Calculated properties

With r²SCAN+rVV10, we obtain for CsCeS$_2$ (cesium cerium sulfide) [R$\bar{3}$m] a mean on site force constant (Cs) of 33 N/m, a mean on site force constant (Ce) of 126 N/m and a mean on site force constant (S) of 76 N/m.

With DFT (r2SCAN), we obtain for intermetallic LaCoIn$_5$ [P4/mmm] a mean on site force constant (La) of 131 N/m, a mean on site force constant (Co) of 89 N/m and a mean on site force constant (In) of 77 N/m.